When Sr3Sc2Ge3O12 garnet (temperature: 300, grain: 20) is calculated with Boltzmann equation in PBEsol, the average phonon linewidth-to-frequency ratio at 300 K from the Boltzmann transport equation with PBEsol is 1.43 %.